Simulation summary

We ran DFT (r2SCAN) on ScPt2Ga [Cmcm] and found that its mean atomic volume is 16.6 Å³/atom.